First-principles data

Crystal; Symmetry; Theory; Result
tetragonal Sr₂Rh₄GeAs₃; No. 115; r²SCAN; "shortest Rh–As bond length 2.48 Å; shortest Rh–Ge bond length 2.48 Å; shortest Sr–Rh bond length 3.27 Å"
tetragonal TlLaTiO₄; No. 129; r2SCAN+rVV10; "shortest Ti–O bond length 1.76 Å; shortest La–O bond length 2.37 Å; shortest Tl–O bond length 2.75 Å"
Y2RhPt9; P4/mmm; r²SCAN; "Pt–Pt nearest-neighbor distance 2.77 Å; shortest Rh–Pt bond length 2.77 Å; shortest Y–Pt bond length 2.85 Å"
tetragonal Y₂ScIr₂; No. 127; r²SCAN; "Ir–Ir nearest-neighbor distance 2.71 Å; shortest Sc–Ir bond length 2.81 Å; shortest Y–Ir bond length 2.88 Å"
orthorhombic KNa₂BO₃; No. 59; r²SCAN; "shortest B–O bond length 1.38 Å; shortest Na–O bond length 2.29 Å; shortest K–O bond length 2.80 Å"
trigonal potassium yttrium tetrafluoride; No. 144; r²SCAN; "shortest Y–F bond length 2.16 Å; shortest K–F bond length 2.56 Å"
orthorhombic OsI₂F₂; No. 65; r2SCAN+rVV10; "shortest Os–F bond length 1.91 Å; shortest Os–I bond length 2.68 Å"
CaPt5Sb; R-3; r²SCAN; "shortest Pt–Sb bond length 2.53 Å; Pt–Pt nearest-neighbor distance 2.71 Å; shortest Ca–Pt bond length 3.10 Å"
rhombohedral La₃LuZr₄O₁₄; No. 166; r²SCAN; "shortest Zr–O bond length 2.10 Å; shortest Lu–O bond length 2.17 Å; shortest La–O bond length 2.37 Å"
orthorhombic UFe₆Ga₆; No. 71; r²SCAN; "Fe–Fe nearest-neighbor distance 2.49 Å; shortest Fe–Ga bond length 2.52 Å; Ga–Ga nearest-neighbor distance 2.61 Å; shortest U–Ga bond length 2.92 Å"
tetragonal BaAu₂Ge; No. 119; r²SCAN; "shortest Au–Ge bond length 2.55 Å; shortest Ba–Ge bond length 3.38 Å"
triclinic KMnTiSe₃; No. 2; r²SCAN; "shortest Mn–Se bond length 2.42 Å; shortest Ti–Se bond length 2.59 Å; shortest K–Se bond length 3.28 Å"
orthorhombic Pd₆Au₅Ge; No. 71; r²SCAN; "shortest Pd–Ge bond length 2.50 Å; shortest Pd–Au bond length 2.72 Å"
tetragonal Ti₄Pd₅Cu; No. 123; r²SCAN; "shortest Ti–Cu bond length 2.68 Å; shortest Ti–Pd bond length 2.69 Å"
monoclinic Sr₃Ni₂Ge₄; No. 12; r²SCAN; "shortest Ni–Ge bond length 2.31 Å; shortest Sr–Ge bond length 3.30 Å"
rhombohedral Y₃AuZn₈; No. 160; r²SCAN; "Zn–Zn nearest-neighbor distance 2.63 Å; shortest Y–Zn bond length 3.02 Å; shortest Au–Zn bond length 3.10 Å"